Calculated properties

According to r2SCAN+U shifted to the HSE06 gap, Ba4Fe2PtO10 (Cmce) has a calculated E_onset − Eg of 0.02 eV, an E_onset (direct absorption, α = 10/μm) of 0.99 eV and a maximum theoretical PV efficiency for a 0.5-micrometer-thick absorber (direct absorption only) of 30.0 %.
According to r2SCAN meta-GGA, B on Ge's site next to N on Ge's site in diamond-cubic Ge (Fd-3m) has an E(d = 4.01 Å) − E(nearest pair) for q = 0 (lowest found) of -0.04 eV, an E(d = 4.71 Å) − E(nearest pair) for q = 0 (lowest found) of -0.14 eV and an E(d = 5.68 Å) − E(nearest pair) for q = 0 (lowest found) of -0.04 eV.
According to rVV10, a two-dimensional crystal of Li2PdBr6 (P-31m) (2 layers) has a cleavage energy Ecl of 0.26 J/m².
According to r2SCAN+SOC, holes in Sr2ScGaS5 (Cmc21) has a Seebeck coefficient (1e+18 cm⁻³ doping, 900 K) of 750 uV/K, a Seebeck coefficient (1e+19 cm⁻³ doping, 900 K) of 552 uV/K, a Seebeck coefficient (1e+20 cm⁻³ doping, 900 K) of 356 uV/K and a Seebeck coefficient (1e+21 cm⁻³ doping, 900 K) of 175 uV/K.
According to r2SCAN meta-GGA, Cu8Al2Si (C2/m) has a shear modulus of 50.9 GPa, a Young's modulus of 137 GPa, a Poisson coefficient of 0.35, a crystal density of 7.43 g/cm^3, a bulk modulus of 153 GPa and a universal anisotropic index of 4.7.
At the r2SCAN meta-GGA level, Li4U3TiS8 (R-3m) shows a net magnetic moment μ of 0.62 Bohr magnetons per atom.
At the r2SCAN meta-GGA level, LaFe4B (P6/mmm) shows a zz component of the B electric-field-gradient tensor in its principal axis system of -0.42 ×10²¹ V/m², an EFG asymmetry parameter η at the B site of 0.00, an absolute value of the nuclear quadrupole coupling constant of boron of 0.408 MHz and a max. NQR freq. (B) of 0.204 MHz.
In experiments on Al2TiO5 (Cmcm), the Young's modulus is 18 GPa (300 to 1260 K, mean over range, likely microcracked ceramic). At the r2SCAN+rVV10 level, beta-Al2TiO5 shows a shear modulus of 106 GPa and a Young's modulus of 271 GPa.
Experiment gives Mo2N (I41/amd) a density of 9.3 g/cm³ (β, tetragonal). According to r2SCAN meta-GGA, Mo2N (I4_1/amd) has a crystal density of 9.53 g/cm^3, an energy relative to the most stable decomposition products of 44 meV atom⁻¹, a cohesive energy (E_coh) of 5.67 eV/atom and an electronic density of states at the Fermi level N(EF) of 0.68 per eV per atom.
At the r2SCAN meta-GGA level, Li2MnZr6Cl15 (I4/mmm) shows a zz component of the Li electric-field-gradient tensor in its principal axis system of -0.065 ×10²¹ V/m², an EFG asymmetry parameter η at the Li site of 0.00, an absolute value of the nuclear quadrupole coupling constant of lithium of 0.063 MHz, a max. NQR freq. (Li) of 0.031 MHz, a zz component of the Mn electric-field-gradient tensor in its principal axis system of -0.125 ×10²¹ V/m² and an EFG asymmetry parameter η at the Mn site of 0.00.
At the r2SCAN+rVV10 with HSE06 band edges level, the point defect Se_{i} in Rb2CuTaSe4 (Fddd) shows a PL FWHM (300 K, hole capture, initial charge -1) of 0.50 eV.
According to r2SCAN meta-GGA, HfFeRhSn (F-43m) has a 5d-projected electron count per Hf site in the occupied bands of 3.1, an occupied Hf 5d band centre relative to EF of -2.81 eV, a 3d-projected electron count per Fe site in the occupied bands of 6.9, an occupied Fe 3d band centre relative to EF of -1.72 eV, a 4d-projected electron count per Rh site in the occupied bands of 8.4 and an occupied Rh 4d band centre relative to EF of -3.07 eV.